Simulation summary

When rhombohedral InAsF6 (R-3) is calculated with MACE-MPA-0 (machine-learned potential) (remark: doubtful), the volume of the unit cell (hexagonal axes) is 418.3 Å³ and the number of formula units Z is 3.
We ran r²SCAN+rVV10 on NpPuCl5 (P21/m) and found that its volume of the unit cell is 369.5 Å³ and its number of atoms in the cell is 14.
When monoclinic Cd2(SH)SBr (P2_1/m) is calculated with r²SCAN+rVV10, the volume of the unit cell is 292.1 Å³ and the number of atoms in the cell is 12.
We ran HSE06+D3 on hexagonal GaTe (P63/mmc) and found that its volume of the unit cell is 230.4 Å³, its number of atoms in the cell is 8 and its volume per atom is 28.80 Å³.
We ran PET-OMat-S (machine-learned potential) on trigonal SrCr2F6 (P-31m) and found that its volume of the unit cell (Z = 1) is 141.9 Å³.
We ran GFN1-xTB (tight binding) on Al4P3As (Amm2) and found that its volume of the unit cell (16 atoms) is 342.7 Å³.
When monoclinic Cu2BiS3 (P2_1/c) is calculated with DFT (PBEsol), the volume of the unit cell is 503.3 Å³ and the number of formula units Z is 4.
We ran PBEsol+D3(BJ) on MgK2ZnH6 (Fm-3m) and found that its volume of the unit cell is 445.2 Å³ and its number of formula units Z is 4.
When trigonal Mg4TiSiO8 (P3m1) is calculated with DFT (PBEsol), the volume of the unit cell (14 atoms) is 152.4 Å³.
When NaBa3IrO6 (R-3c) is calculated with DFT (r2SCAN), the volume of the unit cell (hexagonal axes) is 1060 Å³, the number of formula units Z is 6 and the volume per atom is 16.06 Å³.
When Ta3Al4 (I4/mmm) is calculated with PET-OMAD-S (machine-learned potential), the volume of the unit cell is 231.7 Å³ and the number of atoms in the cell is 14.
We ran DFT (r2SCAN) on cubic YAuPb (F-43m) and found that its volume of the unit cell (Z = 4) is 313.9 Å³ and its volume per atom is 26.16 Å³.
When orthorhombic Al2Ga2As3Sb (Amm2) is calculated with GFN1-xTB (tight binding), the volume of the unit cell (16 atoms) is 382.5 Å³.
When orthorhombic Cd3SeTe2 (Imm2) is calculated with PET-OMAD-S+D3(BJ) (machine-learned potential), the volume of the unit cell (Z = 2) is 371.3 Å³.
We ran DFT (r2SCAN) on hexagonal RbIrS2 (P6_3/mmc) and found that its volume of the unit cell (8 atoms) is 168.5 Å³.
We ran hybrid DFT (HSE06) on antifluorite Rb2O (Fm-3m) and found that its volume of the unit cell is 311.2 Å³ and its number of formula units Z is 4.